First-principles data

## Nb1 O5 Ta1 (Cmmm)
PET-OMAD-S (machine-learned potential) results
volume of the unit cell (Z = 4): 527.0 Å³

## As2 Co1 Li2 V1 (P-4m2)
r²SCAN results
volume of the unit cell: 94.08 Å³
number of atoms in the cell: 6
volume per atom: 15.68 Å³

## Al4 Ni1 Ru3 (Pmmm)
r²SCAN results
volume of the unit cell: 103.3 Å³
number of atoms in the cell: 8
volume per atom: 12.91 Å³

## Nb6 Rh1 Zn1 (I4/mmm)
r²SCAN results
volume of the unit cell (Z = 2): 272.6 Å³